## tetragonal Cs2TeF4Cl2 [I4/mmm]
r²SCAN results
density: 3.218 g/cm³
mean distance to the nearest neighbour: 2.393 Å
lattice constant a: 7.480 Å
lattice constant c: 9.966 Å
mean distance from the Te site to its 4 nearest neighbours: 2.061 Å

## orthorhombic Tl4SeI2 [Cmce]
r2SCAN+rVV10 results
density: 7.15 g/cm³
energy above competing phases: 133 meV/atom
cohesive energy: 2.62 eV/atom

## tetragonal AlPO4 [P4_2/mnm]
r²SCAN results
density: 1.87 g/cm³
energy above competing phases: 23 meV/atom
cohesive energy: 5.89 eV/atom
experimental value: AlPO4 (berlinite (trigonal), P3121): density = 2.63 g/cm³ (from lattice parameters)

## Cs2NiO2 [I4/mmm]
r2SCAN+U results
density: 4.50 g/cm³
energy above competing phases: -33 meV/atom

## a-Ga16Se52Te32
r2SCAN+rVV10 results
remark: a learned potential made the glass
density: 4.991 g/cm³
Young's modulus: 20.100 GPa
mean coordination: 2.543
mean bond length: 2.529 Å
formation energy: -0.180 eV/atom

## NbPd2 [Immm]
r²SCAN results
density: 10.87 g/cm³
energy above competing phases: -34 meV/atom
cohesive energy: 5.31 eV/atom
states at Fermi level: 0.58 per eV per atom

## Rb2UF6 [Cmcm]
r2SCAN+U results
density: 5.45 g/cm³

## FeSb3O6 [Ia-3]
r2SCAN+U+rVV10 results
density: 6.06 g/cm³
energy above competing phases: 377 meV/atom

## orthorhombic TlNaSeTe [I2_12_12_1]
GGA-PBEsol results
density: 5.166 g/cm³
mean distance to the nearest neighbour: 2.765 Å
lattice constant a: 6.785 Å
lattice constant b: 7.093 Å
mean distance from the Tl site to its 4 nearest neighbours: 2.753 Å

## garnet-type Fe2Mn3Ge3O12
r2SCAN+U results
density: 5.14 g/cm³
energy above competing phases: 16 meV/atom

## rhombohedral ordered Cd0.8Zn0.2Te [R3m]
r2SCAN+rVV10 results
density: 5.75 g/cm³
energy above competing phases: 14 meV/atom
cohesive energy: 2.46 eV/atom

## triclinic In2MnF6 [P-1]
r2SCAN+U results
density: 5.31 g/cm³
energy above competing phases: 4 meV/atom

## hexagonal ZnLaSi [P-6m2]
GGA-PBEsol results
density: 5.91 g/cm³
energy above competing phases: 5 meV/atom
states at Fermi level: 0.91 per eV per atom

## tetragonal FeSrC [P4/nmm]
r2SCAN+rVV10 results
density: 4.75 g/cm³

## ZrNbFe2As2 [Pmn21]
r²SCAN results
density: 8.557 g/cm³
mean distance to the nearest neighbour: 2.460 Å
lattice constant a: 3.811 Å
lattice constant b: 6.389 Å
lattice constant c: 7.103 Å
mean distance from As to its 9 nearest neighbours: 2.565 Å

## tetragonal ZnTe [P4_2/mnm]
r2SCAN+rVV10 results
density: 5.42 g/cm³
energy above competing phases: 67 meV/atom
cohesive energy: 2.56 eV/atom
experimental value: ZnTe (F-43m): density = 5.636 g/cm³ (300 K), cohesive energy = 106.3 kcal/mol

## orthorhombic Ti4FeMgO10 [Amm2]
r2SCAN+U results
density: 3.89 g/cm³
energy above competing phases: 1 meV/atom
experimental value: Mg0.5Fe0.5Ti2O5 (alloy, pseudobrookite, Cmcm): density = 3.904 g/cm³ (X-ray)

## LiCa4B3N6 [Im-3m]
r²SCAN results
density: 2.65 g/cm³
energy above competing phases: -41 meV/atom
cohesive energy: 5.43 eV/atom
experimental value: density = 2.626 g/cm³ (cubic, X-ray density)

## cubic IrLiRb2O6 [Fm-3m]
r²SCAN results
density: 5.604 g/cm³
mean distance to the nearest neighbour: 2.107 Å
lattice constant a: 8.205 Å
mean distance from the Li site to its 6 nearest neighbours: 2.244 Å

## hollandite Ru6BaO12 [P4/n]
r²SCAN results
density: 6.73 g/cm³
energy above competing phases: 13 meV/atom
cohesive energy: 5.26 eV/atom
states at Fermi level: 0.30 per eV per atom

## Zn8Fe4SbO4(PO4)7 [P1]
r2SCAN+U results
density: 4.11 g/cm³
energy above competing phases: 44 meV/atom

## tetragonal PtFe2 [I4/mmm]
r²SCAN results
density: 12.83 g/cm³
energy above competing phases: 51 meV/atom
cohesive energy: 5.20 eV/atom
states at Fermi level: 0.86 per eV per atom

## In2TeO6 [P321]
r²SCAN results
density: 6.76 g/cm³
energy above competing phases: -96 meV/atom
cohesive energy: 4.26 eV/atom

## orthorhombic VMgO3 [Cmcm]
r2SCAN+U results
density: 2.95 g/cm³
energy above competing phases: -1 meV/atom